DFT results

Formula & Symmetry & Method & Result \\
\hline
AsBGaSb & R3m & PET-OMAD-S (machine-learned potential) & conventional cell volume (hexagonal axes) 242.3 Å³; number of formula units Z 3 \\
AgZn$_{2}$ & P6$_{3}$/mmc & GGA-PBEsol & conventional cell volume (12 atoms) 176.2 Å³ \\
F$_{48}$TaTi$_{7}$Zn$_{8}$ & R$\bar{3}$ & r2SCAN0 & conventional cell volume (hexagonal axes, 192 atoms) 2519 Å³; volume per atom 13.12 Å³ \\
Ga$_{10}$Ni$_{3}$Pt$_{2}$ & P4/mbm & r²SCAN & conventional cell volume 470.1 Å³; number of formula units Z 2; volume per atom 15.67 Å³ \\